Simulation summary

[HSE06] chalcopyrite InAlAs2 (space group I-42d): cell volume = 406.9 Å³, number of formula units Z = 4
[r²SCAN] Mg3PdGa (space group Pmmn): unit cell volume = 187.3 Å³, number of atoms in the cell = 10, volume per atom = 18.73 Å³
[BEEF-vdW] CsBe4As3 (space group P4/mmm): unit cell volume = 153.9 Å³, number of atoms in the cell = 8, volume per atom = 19.23 Å³
[PET-OMAD-S (machine-learned potential)] Ti8InPbSn2 (space group Imm2): conventional cell volume = 431.2 Å³, number of formula units Z = 2, volume per atom = 17.96 Å³
[r²SCAN] HfNi5As (space group P4/mmm): conventional cell volume = 90.44 Å³, number of atoms in the cell = 7
[HSE06] SrMg5Sn2O (space group Cm): unit cell volume (Z = 2) = 392.9 Å³
[r2SCAN+U] Ni3Pt4O8 (space group P-1): unit-cell volume = 169.7 Å³, number of formula units Z = 1, volume per atom = 11.31 Å³
[PBE+D3(BJ)] Hf3SnSe2S6 (space group C2/m): conventional cell volume = 546.9 Å³, number of atoms in the cell = 24
[PBEsol] SrLaGa8 (space group C2/m): conventional cell volume = 404.7 Å³, number of atoms in the cell = 20
[SCAN] In4SbP3 (space group P-43m): unit cell volume = 221.1 Å³, number of atoms in the cell = 8, volume per atom = 27.63 Å³
[r2SCAN+rVV10] Pa2SnS6 (space group C2/c): cell volume V (Z = 4) = 1016 Å³
[r2SCAN+U] Ni15Te12O34Cl10 (space group P-1): volume of the unit cell (71 atoms) = 1066 Å³
[PBEsol] LuPtSi (space group Pnma): unit-cell volume = 208.9 Å³, number of atoms in the cell = 12
[MACE-MPA-0 (machine-learned potential)] MnFe6Al5 (space group Cmmm): unit cell volume = 282.3 Å³, number of formula units Z = 2, volume per atom = 11.76 Å³
[r²SCAN] La2Ni3GaGe4 (space group P-4m2): unit cell volume (Z = 1) = 176.5 Å³
[rev-vdW-DF2] baddeleyite-type NbON (space group P21/c): unit-cell volume = 128.8 Å³, number of formula units Z = 4